formula & symmetry & measured & theory & result \\
\hline
GdRu2CP & Cmcm & - & DFT-r2SCAN & crystal density 9.08 g/cc; formation energy with respect to competing phases -38 meV atom⁻¹; cohesive energy 6.28 eV/atom; N(E_F) 0.32 per eV per atom \\
Ba2PdO3 & Immm & - & DFT-r2SCAN & crystal density 6.78 g/cc; formation energy with respect to competing phases -72 meV atom⁻¹; cohesive energy 4.98 eV/atom \\
Ca2Cu2Cl & P63/mmc & - & r²SCAN+rVV10 & crystal density 3.59 g/cc; formation energy with respect to competing phases 31 meV atom⁻¹; cohesive energy 3.67 eV/atom; N(E_F) 0.37 per eV per atom \\
CsScMo2O8 & P-3m1 & - & DFT-r2SCAN & crystal density 3.46 g/cc; formation energy with respect to competing phases -35 meV atom⁻¹; cohesive energy 5.82 eV/atom \\
NaCuTiS3 & Cmcm & - & DFT-r2SCAN & crystal density 3.53 g/cc; cohesive energy 4.31 eV/atom; N(E_F) 0.059 per eV per atom \\
ThUO2N2 & R-3m & - & r²SCAN+rVV10 & crystal density 10.86 g/cc; formation energy with respect to competing phases 116 meV atom⁻¹; cohesive energy 7.44 eV/atom \\
CaRh2B2 & Fddd & - & DFT-r2SCAN & crystal density 6.19 g/cc; formation energy with respect to competing phases -39 meV atom⁻¹; cohesive energy 5.77 eV/atom; N(E_F) 0.16 per eV per atom \\
LiSr4Pd3H12 & P4/mmm & - & DFT-r2SCAN & crystal density 5.11 g/cc; formation energy with respect to competing phases 13 meV atom⁻¹; cohesive energy 3.03 eV/atom; N(E_F) 0.14 per eV per atom \\
GdNiPtZn3 & R3m & - & r²SCAN+rVV10 & crystal density 11.21 g/cc; cohesive energy 3.94 eV/atom; N(E_F) 0.597 per eV per atom \\
PdSeO3 & C2/m & - & r²SCAN+rVV10 & crystal density 5.34 g/cc; formation energy with respect to competing phases 7 meV atom⁻¹; cohesive energy 3.84 eV/atom \\
BaTiO3 & P63/mmc & BaTiO3 (P4mm): density = 6.01 g/cm³ (ceramic, sintered, made by direct writing, near full density) & DFT-r2SCAN & crystal density 5.70 g/cc; cohesive energy 6.42 eV/atom \\
Co2Se2ICl & Pmm2 & - & r²SCAN+rVV10 & crystal density 5.66 g/cc; formation energy with respect to competing phases 103 meV atom⁻¹; cohesive energy 3.43 eV/atom; N(E_F) 0.19 per eV per atom \\
Pb(AsF6)F & P-1 & - & r²SCAN+rVV10 & crystal density 6.04 g/cc; formation energy with respect to competing phases -109 meV atom⁻¹; cohesive energy 3.86 eV/atom \\
trigonal K3NaCr2O8 & - & density = 2.767 g/cm³ (hexagonal) & DFT-r2SCAN & crystal density 2.82 g/cc; formation energy with respect to competing phases -9 meV atom⁻¹; cohesive energy 4.52 eV/atom \\
Sr2TiO4 & P4/mmm & Sr2TiO4 (I4/mmm): density = 4.7 g/cm³ & DFT-r2SCAN & crystal density 4.98 g/cc; formation energy with respect to competing phases 24 meV atom⁻¹; cohesive energy 6.13 eV/atom \\
TlSb2O3I & R3 & - & r²SCAN+rVV10 & crystal density 5.85 g/cc; formation energy with respect to competing phases 115 meV atom⁻¹; cohesive energy 3.69 eV/atom \\